formula	symmetry	method	remark	result
palmierite-type Nb2Ba3O8	No. 166	DFT (PBEsol)	-	cell volume V (hexagonal axes) 661.5 Å³; number of atoms in the cell 39
orthorhombic Co6Mn5Sb	No. 71	r2SCAN meta-GGA	-	cell volume V 289.9 Å³; number of atoms in the cell 24
rhombohedral Ir2InScSr3Ba3O12	No. 155	r2SCAN meta-GGA	-	cell volume V (hexagonal axes) 979.4 Å³; number of formula units Z 3
tetragonal GaIr2Sr2Si	No. 99	DFT (PBEsol)	-	cell volume V 134.7 Å³; number of atoms in the cell 6
SbGaS3	R3c	DFT (PBEsol)	-	cell volume V (hexagonal axes, Z = 6) 647.4 Å³
hexagonal CoMnGe	No. 189	DFT (PBEsol)	-	cell volume V (9 atoms) 112.2 Å³
monoclinic Sc4SbTeSe2	No. 10	r2SCAN-L	-	cell volume V 182.1 Å³; number of atoms in the cell 8
hexagonal Y2Cl3I3	No. 174	PET-MAD-S 1.6 (machine-learned potential)	doubtful: it relaxed to a cell whose proportions differ from the given one's by over 8%	cell volume V 266.5 Å³; number of formula units Z 1
orthorhombic PbZn2SiAs4	No. 42	DFT (PBEsol)	-	cell volume V (Z = 4) 757.8 Å³; volume per atom 23.68 Å³
rhombohedral Nb3Cd4SbO14	No. 166	r2SCAN meta-GGA	-	cell volume V (hexagonal axes, Z = 3) 837.5 Å³
hexagonal AgScO2	No. 194	r2SCAN meta-GGA	-	cell volume V (Z = 2) 110.2 Å³; volume per atom 13.78 Å³
triclinic La(OH)3·5H2O	No. 1	r2SCAN+rVV10	-	cell volume V (Z = 1) 188.5 Å³
tetragonal Pb4ThNa	No. 123	r2SCAN+rVV10	-	cell volume V (12 atoms) 340.0 Å³
tetragonal ordered Ga0.75Al0.25Sb	No. 115	PBEsol+D3	-	cell volume V 229.9 Å³; number of atoms in the cell 8
hexagonal GaInPt2Mg4	No. 187	r2SCAN meta-GGA	-	cell volume V 149.7 Å³; number of formula units Z 1; volume per atom 18.71 Å³
tetragonal ZnCuZrHf	No. 99	DFT (PBEsol)	-	cell volume V (4 atoms) 68.25 Å³; volume per atom 17.06 Å³
LaRu2Si2N	I4/mmm	r2SCAN+rVV10+SOC	-	cell volume V (12 atoms) 191.0 Å³
rhombohedral V3CrMg2O8	No. 148	r2SCAN+U	-	cell volume V (hexagonal axes) 445.6 Å³; number of formula units Z 3
Li2AcAlTe3S	Cm	r2SCAN meta-GGA	-	cell volume V 449.3 Å³; number of atoms in the cell 16
SrHBr	P4/nmm	PET-OMAD-S (machine-learned potential)	-	cell volume V 124.9 Å³; number of formula units Z 2; volume per atom 20.81 Å³
tetragonal CdTeMoO6	No. 113	r2SCAN+rVV10	-	cell volume V 248.9 Å³; number of atoms in the cell 18
monoclinic AlLaS2	No. 11	DFT (PBEsol)	-	cell volume V 165.8 Å³; number of formula units Z 2
orthorhombic Mo6Ni5Nb	No. 71	DFT (PBEsol)	-	cell volume V 324.8 Å³; number of formula units Z 2; volume per atom 13.53 Å³
cubic AlAg3	No. 225	AM05	-	cell volume V 262.5 Å³; number of formula units Z 4
rhombohedral FeBaO3	No. 160	r2SCAN meta-GGA	-	cell volume V (hexagonal axes, Z = 9) 582.3 Å³
monoclinic Zn4Cu2La3	No. 12	r2SCAN meta-GGA	-	cell volume V 394.1 Å³; number of formula units Z 2; volume per atom 21.89 Å³
monoclinic KC2N2I	No. 12	DFT (PBEsol)	-	cell volume V 300.5 Å³; number of atoms in the cell 12; volume per atom 25.04 Å³
trigonal ordered Cd0.5Zn0.5O	No. 156	r2SCAN meta-GGA	-	cell volume V (4 atoms) 56.22 Å³; volume per atom 14.05 Å³
orthorhombic AlGaInLu	No. 47	r2SCAN meta-GGA	-	cell volume V (Z = 1) 79.60 Å³
tetragonal Co3FeV4Ta4	No. 89	r2SCAN meta-GGA	-	cell volume V (Z = 2) 335.3 Å³
Sc3CrC3	Cmcm	r2SCAN meta-GGA	-	cell volume V 374.4 Å³; number of atoms in the cell 28
BaHgOSe	P63mc	r2SCAN+rVV10	-	cell volume V 201.5 Å³; number of formula units Z 2; volume per atom 25.19 Å³